DFT results

PBE0 run on monoclinic HfO2 in P21/c, N on O's site next to interstitial F (remark: N_O–F_i(+2) can rearrange into a lower defect; the host may rearrange around N_O–F_i(+2); N_O–F_i can rearrange into a lower defect; the host may rearrange around F_i(0); F_i can rearrange into a lower defect) finished: pairing energy (N_O•• + F_i× → (N_O–F_i)••, positive if bound) = 2.08 eV